DFT results

Compound & Space group & Method & Result \\
\hline
C6H24B2CrN2 & C2/c & r2SCAN+rVV10 & mean Bader charge (N) -1.12 e; mean Bader charge (H) -0.18 e; mean Bader charge (Cr) 1.32 e; mean Bader charge (B) 1.78 e; mean Bader charge (C) 0.27 e \\
HfTa2Mo & Immm & r2SCAN & mean Bader charge (Hf) 1.08 e; mean Bader charge (Ta) -0.06 e; mean Bader charge (Mo) -0.96 e \\
Nb2PtBe2 & P4/mbm & r2SCAN & mean Bader charge (Nb) 0.93 e; mean Bader charge (Pt) -3.11 e \\
LaZnGe & No. 194 & r2SCAN & mean Bader charge (La) 1.48 e; mean Bader charge (Zn) -0.29 e; mean Bader charge (Ge) -1.19 e \\
Zr4TiGa3 & Pmm2 & r2SCAN & mean Bader charge (Zr) 1.11 e; mean Bader charge (Ti) -0.09 e; mean Bader charge (Ga) -1.45 e \\
La4Ag & No. 139 & r2SCAN & mean Bader charge (La) 0.35 e; mean Bader charge (Ag) -1.39 e \\
C14H10N2O2 & No. 2 & r2SCAN+rVV10 & mean Bader charge (C) 0.31 e; mean Bader charge (H) 0.07 e; mean Bader charge (O) -1.20 e; mean Bader charge (N) -1.34 e \\
Y2ScZrO & No. 123 & r2SCAN & mean Bader charge (Y) 1.08 e; mean Bader charge (Sc) 0.95 e; mean Bader charge (Zr) -1.56 e; mean Bader charge (O) -1.56 e \\